Simulation summary

Formula & Symmetry & Theory & Result \\
\hline
monoclinic AgSe & C2/c & DFT-r2SCAN & stiffness matrix element C11 101 GPa; stiffness matrix element C12 42.2 GPa; stiffness matrix element C13 64.4 GPa; stiffness matrix element C22 32.7 GPa; stiffness matrix element C23 31.8 GPa; stiffness matrix element C33 78.8 GPa \\
MoB2 & P63/mmc & DFT-r2SCAN & stiffness matrix element C11 601 GPa; stiffness matrix element C12 129 GPa; stiffness matrix element C13 166 GPa; stiffness matrix element C33 697 GPa; stiffness matrix element C44 232 GPa \\
monoclinic SrZnB2O5 & C2 & DFT-r2SCAN & stiffness matrix element C46 6.5 GPa \\
hexagonal MgTaB4 & P6/mmm & DFT-r2SCAN & stiffness matrix element C11 625 GPa; stiffness matrix element C12 56.4 GPa; stiffness matrix element C13 48.7 GPa; stiffness matrix element C33 382 GPa; stiffness matrix element C44 119 GPa \\
triclinic C7H9NO4S & P-1 & r2SCAN+rVV10 & stiffness matrix element C44 16.1 GPa; stiffness matrix element C55 7.7 GPa; stiffness matrix element C66 8.5 GPa; stiffness matrix element C14 1.7 GPa; stiffness matrix element C15 -2.3 GPa; stiffness matrix element C16 -4.4 GPa \\
orthorhombic Ca6RuN5 & Cmcm & DFT-r2SCAN & stiffness matrix element C11 139 GPa; stiffness matrix element C12 69.7 GPa; stiffness matrix element C13 39.3 GPa; stiffness matrix element C22 139 GPa; stiffness matrix element C23 40.2 GPa; stiffness matrix element C33 161 GPa \\
hexagonal SrYZn4 & P6/mmm & DFT-r2SCAN & stiffness matrix element C11 116 GPa; stiffness matrix element C12 37.9 GPa; stiffness matrix element C13 21.5 GPa; stiffness matrix element C33 85.2 GPa; stiffness matrix element C44 17.7 GPa \\
monoclinic La2NiCoO6 & P21/c & r2SCAN+U & stiffness matrix element C11 290 GPa; stiffness matrix element C12 122 GPa; stiffness matrix element C13 135 GPa; stiffness matrix element C22 256 GPa; stiffness matrix element C23 94.3 GPa; stiffness matrix element C33 258 GPa \\
Zr2Rh3Sn2 & R3m & DFT-r2SCAN & stiffness matrix element C11 240 GPa; stiffness matrix element C12 139 GPa; stiffness matrix element C13 114 GPa; stiffness matrix element C33 245 GPa; stiffness matrix element C44 53.8 GPa; stiffness matrix element C14 -18.4 GPa \\
Sr6PdN & C2/m & r2SCAN+rVV10 & stiffness matrix element C11 46.9 GPa; stiffness matrix element C12 12.2 GPa; stiffness matrix element C13 17.6 GPa; stiffness matrix element C22 28.4 GPa; stiffness matrix element C23 7.2 GPa; stiffness matrix element C33 43.9 GPa \\
orthorhombic GdPd2Ge & Pnma & DFT-r2SCAN & stiffness matrix element C11 163 GPa; stiffness matrix element C12 104 GPa; stiffness matrix element C13 99.2 GPa; stiffness matrix element C22 205 GPa; stiffness matrix element C23 90.7 GPa; stiffness matrix element C33 163 GPa \\
cubic TiMnPtAl & F-43m & DFT-r2SCAN & stiffness matrix element C11 360 GPa; stiffness matrix element C12 132 GPa; stiffness matrix element C44 126 GPa \\
monoclinic Ag2HgGeSe2S2 & C2 & r2SCAN+rVV10 and r2SCAN & stiffness matrix element C11 49.1 GPa; stiffness matrix element C12 31.3 GPa; stiffness matrix element C13 30.2 GPa; stiffness matrix element C22 51.7 GPa; stiffness matrix element C23 39.7 GPa; stiffness matrix element C33 70.6 GPa \\
monoclinic Sn4Se5S & C2/m & r2SCAN+rVV10 & stiffness matrix element C46 -5.5 GPa \\
monoclinic Y2Sc5 & C2/m & DFT-r2SCAN & stiffness matrix element C11 79.7 GPa; stiffness matrix element C12 37.9 GPa; stiffness matrix element C13 21.6 GPa; stiffness matrix element C22 69.9 GPa; stiffness matrix element C23 36.3 GPa; stiffness matrix element C33 90.5 GPa \\
monoclinic La6Sb3As2Te & C2/m & r2SCAN+rVV10 & stiffness matrix element C44 64.5 GPa; stiffness matrix element C55 30.0 GPa; stiffness matrix element C66 26.5 GPa; stiffness matrix element C15 17.7 GPa; stiffness matrix element C25 -9.4 GPa; stiffness matrix element C35 -7.7 GPa \\
orthorhombic La2Rh2Ga & Immm & DFT-r2SCAN & stiffness matrix element C11 140 GPa; stiffness matrix element C12 66.5 GPa; stiffness matrix element C13 87.3 GPa; stiffness matrix element C22 144 GPa; stiffness matrix element C23 57.0 GPa; stiffness matrix element C33 136 GPa \\
cubic LiRuIn2 & Fm-3m & DFT-r2SCAN & stiffness matrix element C11 135 GPa; stiffness matrix element C12 93.2 GPa; stiffness matrix element C44 76.5 GPa \\
Ag2MnCr2S6 & C2/m & DFT-r2SCAN & stiffness matrix element C46 1.5 GPa \\
monoclinic C12H8Cl2N2Pb & C2/c & r2SCAN+rVV10 & stiffness matrix element C46 -0.7 GPa \\
Y2MgVO6 & P21/c & r2SCAN+U & stiffness matrix element C44 120 GPa; stiffness matrix element C55 84.7 GPa; stiffness matrix element C66 87.4 GPa; stiffness matrix element C15 -16.3 GPa; stiffness matrix element C25 -4.2 GPa; stiffness matrix element C35 1.2 GPa \\
HfTi4Bi4 & I4/m & DFT-r2SCAN & stiffness matrix element C11 75.8 GPa; stiffness matrix element C12 58.7 GPa; stiffness matrix element C13 33.2 GPa; stiffness matrix element C33 86.7 GPa; stiffness matrix element C44 37.4 GPa; stiffness matrix element C66 47.5 GPa \\
tetragonal Ni2RhCu & I4/mmm & DFT-r2SCAN & stiffness matrix element C11 275 GPa; stiffness matrix element C12 187 GPa; stiffness matrix element C13 171 GPa; stiffness matrix element C33 293 GPa; stiffness matrix element C44 117 GPa; stiffness matrix element C66 137 GPa \\
CaPdZn2Si & Imm2 & DFT-r2SCAN & stiffness matrix element C11 130 GPa; stiffness matrix element C12 43.3 GPa; stiffness matrix element C13 71.9 GPa; stiffness matrix element C22 113 GPa; stiffness matrix element C23 84.7 GPa; stiffness matrix element C33 120 GPa \\